Simulation summary

La3V2N6 [I4/mmm]
functional: r²SCAN
conventional cell volume: 304.3 Å³
number of formula units Z: 2
volume per atom: 13.83 Å³

Na2In3GaBr6 [C2/m]
functional: r2SCAN+rVV10
conventional cell volume: 741.6 Å³
number of formula units Z: 2

V₄Pb₄O₁₃ [P1]
functional: PBE+U
conventional cell volume (Z = 1): 277.2 Å³

BeHg4Se3S2 [Imm2]
functional: r²SCAN
conventional cell volume (Z = 2): 507.4 Å³

ordered Mg₀.₅Zn₀.₅GeAs₂ [C2]
functional: r2SCAN+rVV10
conventional cell volume (32 atoms): 746.2 Å³

MgAgAl₄ [C2/m]
functional: mBEEF
conventional cell volume: 202.2 Å³
number of formula units Z: 2

RbAgZnSe₂ [Cmme]
functional: LDA
conventional cell volume: 515.0 Å³
number of formula units Z: 4

HfZrW₄ [F-43m]
functional: SevenNet-l3i5 (machine-learned potential)
conventional cell volume: 447.4 Å³
number of formula units Z: 4